Simulation summary

Q: What does r2SCAN+rVV10 give for a (001)-oriented monoclinic Ag2In2Te3S surface (C2, no. 5) (a half layer of Te termination above Ag)?
A: The surface energy per unit area is 0.51 J m⁻².

Q: What does r2SCAN with spin–orbit coupling give for orthorhombic C5H8N2O2 (Pnma, no. 62)?
A: The magnitude of the valence-band spin splitting is 0.00 meV, the linear-in-k valence-band spin-splitting parameter is 0.00 eV Å, the conduction-band spin splitting Δ_c is 0.00 meV and the CB spin-splitting coefficient α is 0.00 eV Å.

Task: estimate the DFT-r2SCAN result for monoclinic Mo2Pd3Pt4 (C2/m, no. 12).
Answer: DOS at E_F 0.57 per eV per atom

Task: estimate the r2SCAN+rVV10 result for a-Ge36Te64 (at.%) (remark: a learned potential made the glass).
Answer: specific mass 5.40 g/cm3

Q: What does DFT-r2SCAN give for monoclinic KBa2P5O15 (Pc, no. 7) (remark: signs depend on the cell's orientation)?
A: The frequency-doubling coefficient d33 is -0.70 pm/V, the frequency-doubling coefficient d11 is 0.40 pm/V, the frequency-doubling coefficient d31 is 0.29 pm/V, the frequency-doubling coefficient d12 is -0.23 pm/V, the frequency-doubling coefficient d32 is 0.22 pm/V and the frequency-doubling coefficient d13 is -0.10 pm/V.

Task: estimate the DFT-r2SCAN result for tetragonal K2Ta2O5 (P42/mmc, no. 131).
Answer: volumetric mass density 6.82 g/cm3, energy above the convex hull of competing phases 130 meV atom⁻¹, cohesion energy 6.12 eV per atom and DOS at E_F 0.24 per eV per atom

Task: estimate the rev-vdW-DF2 result for CO2 (Pnma).
Answer: harmonic average of the effective mass of holes over crystal directions 4.257 m_e

Q: What does r2SCAN shifted to the HSE06 gap give for BiPaSi2O8 (I-4m2)?
A: The long-wavelength index of refraction is 2.02, the optical dielectric constant is 4.07, the n(589 nm) is 2.08, the Δn (long-wavelength limit) is 0.055, the Δn at 589 nm is 0.051 and the Abbe number is 23.

Task: estimate the r2SCAN with spin–orbit coupling result for triclinic C13H32Br2N2O2 (P1, no. 1).
Answer: magnitude of the valence-band spin splitting 89 meV and conduction-band spin splitting Δ_c 0.00 meV

Task: estimate the DFT-r2SCAN result for Ra2ZrSe4 (I4/mmm).
Answer: r²SCAN energy gap without spin-orbit interaction 0.71 eV

Task: estimate the r2SCAN+rVV10 result for monoclinic Na2Ca3PaSe6 (C2/m, no. 12).
Answer: net magnetization 0.08 μB/atom

Task: estimate the r2SCAN+rVV10 result for monoclinic La4GaTe2Se (P2/m, no. 10).
Answer: 4p-projected local density of states at the Fermi level per eV per selenium atom 0.040